First-principles data

CdSe–AlGaSb (Al fraction 0.3125) heterointerface (substrate: GaSb(110)) by HSE06 + SOC → hole barrier from the first layer into the second -1.407 eV, theoretical first layer's gap 1.389 eV, theoretical second layer's gap 0.983 eV
In₀.₂₅Ga₀.₇₅As₀.₈₁₂₅P₀.₁₈₇₅–InAlP (In fraction 0.4375) heterointerface (substrate: GaAs(001)) by HSE06 + SOC → hole barrier from the first layer into the second 0.790 eV, theoretical first layer's gap 1.17 eV
β-(Al₀.₁₂₅Ga₀.₈₇₅)₂O₃–β-Ga₂O₃ heterointerface (substrate: β-Ga₂O₃(001)) by a dielectric-dependent hybrid + SOC (remark: this method failed a lab check: barrier for holes) → hole barrier from the first layer into the second -0.0136 eV
InAlSb (In fraction 0.25)–ZnMgTe (Zn fraction 0.5) heterointerface (substrate: Zn₀.₅Mg₀.₅Te(110)) by HSE06 + SOC → hole barrier from the first layer into the second 0.965 eV, theoretical first layer's gap 1.379 eV, theoretical second layer's gap 2.411 eV
AlAs–In₀.₁₈₇₅Al₀.₈₁₂₅As₀.₁₈₇₅P₀.₈₁₂₅ heterointerface (substrate: GaAs(001)) by HSE06 + SOC → hole barrier from the first layer into the second 0.238 eV, theoretical first layer's gap 1.971 eV, theoretical second layer's gap 1.992 eV
Ba₀.₅Sr₀.₅Hf₀.₇₅Ti₀.₂₅O₃–Ba₀.₅Pb₀.₅SnO₃ heterointerface (substrate: Ba₀.₅Pb₀.₅SnO₃(001)) by a dielectric-dependent hybrid + SOC → hole barrier from the first layer into the second -0.137 eV, theoretical first layer's gap 4.578 eV, theoretical second layer's gap 3.025 eV
Zn0.5Mg0.5S/GaAs0.125P0.875 on GaAs0.125P0.875(110) by HSE06 + SOC → hole barrier from the first layer into the second -1.588 eV, theoretical first layer's gap 3.889 eV, theoretical second layer's gap 2.146 eV
MgSTe (Te fraction 0.6875)–GaSb heterointerface (substrate: GaSb(110)) by HSE06 + SOC → hole barrier from the first layer into the second -1.669 eV, theoretical first layer's gap 2.735 eV, theoretical second layer's gap 0.593 eV
LaAl₀.₅Sc₀.₅O₃–NaNbO₃ heterointerface (substrate: NaNbO₃(001)) by a dielectric-dependent hybrid + SOC → hole barrier from the first layer into the second -0.003 eV, theoretical first layer's gap 6.532 eV, theoretical second layer's gap 3.531 eV
ZnO–Mg₀.₃₁₂₅Cd₀.₁₈₇₅Zn₀.₅O heterointerface (substrate: ZnO(0001)) by HSE06 + SOC (remark: this method failed a lab check: barrier for holes) → hole barrier from the first layer into the second 0.261 eV
LaGa₀.₂₅Y₀.₇₅O₃–LaScO₃ heterointerface (substrate: BaSn₀.₇₅Ti₀.₂₅O₃(001)) by a dielectric-dependent hybrid + SOC → hole barrier from the first layer into the second 0.041 eV, theoretical first layer's gap 6.387 eV, theoretical second layer's gap 6.117 eV
Ba₀.₅Pb₀.₅TiO₃–BaTiO₃ heterointerface (substrate: Ca₀.₅Pb₀.₅HfO₃(001)) by a dielectric-dependent hybrid + SOC → hole barrier from the first layer into the second 0.477 eV, theoretical first layer's gap 2.643 eV, theoretical second layer's gap 3.107 eV
InGaSb (In fraction 0.25)–InAsSb (Sb fraction 0.6875) heterointerface (substrate: In₀.₃₁₂₅Al₀.₆₈₇₅Sb(001)) by HSE06 + SOC (remark: a layer has next to no gap) → hole barrier from the first layer into the second 0.072 eV, theoretical first layer's gap 0.197 eV
ZnO–MgZnO (Mg fraction 0.25) heterointerface (substrate: GaN(10−10)) by HSE06 + SOC (remark: this method failed a lab check: barrier for holes) → hole barrier from the first layer into the second 0.234 eV
GaN–AlGaN (Al fraction 0.8125) heterointerface (substrate: Al₀.₈₁₂₅Ga₀.₁₈₇₅N(0001)) by HSE06 + SOC (remark: this method failed a lab check: barrier for holes) → hole barrier from the first layer into the second 0.714 eV
K₀.₅Na₀.₅NbO₃–KNbO₃ heterointerface (substrate: K₀.₅Na₀.₅NbO₃(001)) by a dielectric-dependent hybrid + SOC → hole barrier from the first layer into the second -0.004 eV, theoretical first layer's gap 3.067 eV, theoretical second layer's gap 2.954 eV
ZnS0.9375Te0.0625/AlP on Al0.9375Ga0.0625P(110) by HSE06 + SOC → hole barrier from the first layer into the second -0.232 eV, theoretical first layer's gap 2.776 eV, theoretical second layer's gap 2.248 eV
InGaP (In fraction 0.9375)–ZnCdSe (Zn fraction 0.4375) heterointerface (substrate: InP(110)) by HSE06 + SOC → hole barrier from the first layer into the second 0.419 eV, theoretical first layer's gap 1.351 eV, theoretical second layer's gap 1.684 eV
β-Al0.75In0.5Ga0.75O3/β-Al0.5In0.25Ga1.25O3 on β-Al0.75In0.5Ga0.75O3(001) by a dielectric-dependent hybrid + SOC (remark: this method failed a lab check: barrier for holes) → hole barrier from the first layer into the second -0.032 eV
Ba₀.₅Pb₀.₅TiO₃–KNb₀.₇₅Sb₀.₂₅O₃ heterointerface (substrate: PbSnO₃(001)) by a dielectric-dependent hybrid + SOC → hole barrier from the first layer into the second 0.512 eV, theoretical first layer's gap 2.653 eV, theoretical second layer's gap 3.017 eV
β-Ga₂O₃–β-(Al₀.₆₂₅Ga₀.₃₇₅)₂O₃ heterointerface (substrate: β-Al₀.₂₅Ga₁.₇₅O₃(−201)) by a dielectric-dependent hybrid + SOC (remark: this method failed a lab check: barrier for holes) → hole barrier from the first layer into the second 0.270 eV
K0.5Ag0.5NbO3/KNbO3 on NdScO3(001) by a dielectric-dependent hybrid + SOC → hole barrier from the first layer into the second 0.233 eV, theoretical first layer's gap 2.705 eV, theoretical second layer's gap 2.856 eV
LaIn₀.₅Y₀.₅O₃–Ba₀.₅Pb₀.₅ZrO₃ heterointerface (substrate: LaSc₀.₇₅Lu₀.₂₅O₃(001)) by a dielectric-dependent hybrid + SOC → hole barrier from the first layer into the second -0.467 eV, theoretical first layer's gap 6.27 eV, theoretical second layer's gap 4.18 eV
Al0.625Ga0.375As/In0.25Al0.75As0.375P0.625 on GaAs(001) by HSE06 + SOC → hole barrier from the first layer into the second 0.309 eV, theoretical first layer's gap 1.955 eV, theoretical second layer's gap 1.984 eV